Computed values

## Fe2Co2Al3Si in P4mm, 2 + 2 superlattice
DFT (PBEsol) results
E_f: -0.6 eV atom⁻¹

## C14H18Ag2Cl4N2 in C2/m
optB88-vdW results
remark: doubtful: it includes the strain energy of another functional's geometry
E_f: -0.2 eV atom⁻¹

## As2O6Rb2Sn in P-3m1, No. 164
r2SCAN+rVV10 results
E_f: -1.7 eV atom⁻¹

## GaSn2Y2 in Immm, No. 71
r2SCAN meta-GGA results
E_f: -0.7 eV atom⁻¹